{"formula": "tetragonal Fe2TbSi2", "sg": "I4/mmm", "xc": "PBEsol", "remark": "4f moments left out", "magnetic moment [μB per formula unit]": 0.00}
{"formula": "tetragonal Sr4BaO5", "sg": "I4/m", "xc": "r²SCAN", "net magnetic moment [μB per formula unit]": 0.00}
{"formula": "cubic LuNaCs2F6", "sg": "Fm-3m", "xc": "r²SCAN0", "total spin moment [μB per formula unit]": 0.00}
{"formula": "orthorhombic Ra2Tl2O5", "sg": "Ima2", "xc": "r²SCAN", "total spin moment per formula unit [μB]": 0.00}
{"formula": "tetragonal Al2HgSiSb4", "sg": "I-42m", "xc": "r²SCAN", "magnetic moment [μB per formula unit]": 0.00}
{"formula": "orthorhombic sodium perrhenate", "sg": "Cmcm", "xc": "HSE06", "total magnetic moment [μB/formula unit]": 0.00}
{"formula": "trigonal Cu2SrGeS4", "sg": "P3_121", "xc": "HSE06", "total spin moment [μB/formula unit]": 0.00}
{"formula": "cubic Ru3TiB", "sg": "Pm-3m", "xc": "r²SCAN", "total spin moment [μB per formula unit]": 0.00}